{"compound": "CaGa2As2", "space_group": "P63/mmc, no. 194", "system": "(10-11) face, terminated by a half layer of CaGa2, with Ga beneath, from the bulk band edges", "method": "HSE06", "surface ionization energy [eV]": 3.4}
{"compound": "stannite CZGS", "system": "(101) face, terminated by a half layer of Zn, with S beneath, from the bulk band edges", "method": "r2SCAN", "surface ionization energy [eV]": 5.1}
{"compound": "HIO3", "space_group": "P212121", "system": "(001) surface, ending in O over I, from the bulk band edges", "method": "HSE06", "surface ionization energy [eV]": 8.6}
{"compound": "Sr3BeN2O", "space_group": "P4/mmm", "system": "(110) surface, 5.3 Å film", "method": "r2SCAN", "surface ionization energy [eV]": 2.7}
{"compound": "PtCd7Sb16", "space_group": "I222", "system": "(010) surface", "method": "r2SCAN+rVV10", "surface ionization energy [eV]": 4.2}
{"compound": "Sc2CrF8", "space_group": "C2/m, no. 12", "system": "(111) face, F-terminated, with F and F beneath, from the bulk band edges", "method": "r2SCAN+U", "surface ionization energy [eV]": 5.1}
{"compound": "MgZn2S3", "space_group": "Cmc21, no. 36", "system": "(110) face, Zn2S2-terminated, with MgZnS2 beneath, from the bulk band edges", "method": "HSE06", "surface ionization energy [eV]": 7.0}
{"compound": "KHS", "space_group": "R3m", "system": "(11-20) surface, 7.4 Å film", "method": "mBEEF", "surface ionization energy [eV]": 5.1}
{"compound": "Pt3S2Te2Se2", "system": "sheet, -1% biaxial strain in its plane", "method": "PBEsol", "ionization energy [eV]": 5.0}
{"compound": "Cu2GaAlS4", "space_group": "I-4", "system": "(101) surface, ending in Cu over S, Cu, S and Ga, from the bulk band edges", "method": "r2SCAN", "surface ionization energy [eV]": 5.3}
{"compound": "Na2Ga2GeSe6", "space_group": "Fdd2, no. 43", "system": "(100) face, Se-terminated, with Na beneath, from the bulk band edges", "method": "HSE06", "surface ionization energy [eV]": 6.5}
{"compound": "Ba2FeTaO6", "space_group": "Fm-3m", "system": "(111) surface, ending in half a plane of Fe over BaO3, from the bulk band edges", "method": "r2SCAN+U", "surface ionization energy [eV]": 4.3}
{"compound": "CaZnSbH", "space_group": "R-3m, no. 166", "system": "(11-20) face, film thickness 6.5 Å", "method": "TM", "surface ionization energy [eV]": 4.3}
{"compound": "WMoSSe3", "system": "indium-for-tungsten substitution (In_W) in a sheet, substituted fraction x = 1/6", "method": "MS0", "remark": "doubtful", "ionization energy [eV]": 5.5}
{"compound": "Zn2OS", "space_group": "I-42d, no. 122", "system": "(110) face, Zn-terminated, with OS beneath, from the bulk band edges", "method": "HSE06", "surface ionization energy [eV]": 6.7}
{"compound": "ZnRhF5", "space_group": "C2/c", "system": "(001) surface, ending in half a plane of Rh over F, from the bulk band edges", "method": "HSE06", "surface ionization energy [eV]": 9.0}
{"compound": "GaAlN2", "space_group": "Pmc21", "system": "(110) surface, ending in GaAlN2 over GaAlN2, from the bulk band edges", "method": "r2SCAN", "surface ionization energy [eV]": 6.1}
{"compound": "MgSe2O5 (magnesium diselenite)", "space_group": "Pbcn, no. 60", "system": "(010) face, Mg-terminated, with 3 O, 2 Se, 2 O, 2 O, 2 Se, 3 O, Mg and Mg beneath, from the bulk band edges", "method": "r2SCAN", "surface ionization energy [eV]": 6.8}
{"compound": "CrMoF6", "space_group": "R-3, no. 148", "system": "(10-14) face, F-terminated, with F and CrMoF2 beneath, from the bulk band edges", "method": "HSE06", "surface ionization energy [eV]": 6.9}
{"compound": "Si2ON2 (disilicon dinitride oxide)", "space_group": "Cmc21, no. 36", "system": "(110) face", "method": "r2SCAN+rVV10", "surface ionization energy [eV]": 6.9}
{"compound": "YWN3", "space_group": "Ama2, no. 40", "system": "(010) face, N-terminated, with W beneath, from the bulk band edges", "method": "r2SCAN", "surface ionization energy [eV]": 5.8}
{"compound": "SnGe2Si", "space_group": "I-42d, no. 122", "system": "(110) face, Ge-terminated, with SnSi beneath, from the bulk band edges", "method": "HSE06", "surface ionization energy [eV]": 4.8}
{"compound": "Ba7Pd(BO3)6", "space_group": "R-3, no. 148", "system": "(10-11) face, B-terminated, with O beneath, from the bulk band edges", "method": "HSE06", "surface ionization energy [eV]": 6.5}
{"compound": "Cu4In3AlSe8", "space_group": "P1, no. 1", "system": "(001) face, Se-terminated, with In and Se beneath, from the bulk band edges", "method": "HSE06", "surface ionization energy [eV]": 5.6}